DFT results

tetragonal La2CoGaSn (P4/mmm, No. 123) by r2SCAN meta-GGA -> first-neighbor distance r(Co–Ga) 2.32 Å, first-neighbor distance r(La–Co) 2.62 Å, first-neighbor distance r(La–Sn) 3.50 Å
hexagonal KSnAs (P63mc, No. 186) by r2SCAN+rVV10 -> formation energy relative to the convex hull 0.0 meV/atom, cohesion energy 2.99 eV per atom, density ρ 4.16 g/cc, formation energy per atom including spin-orbit coupling -0.503 eV per atom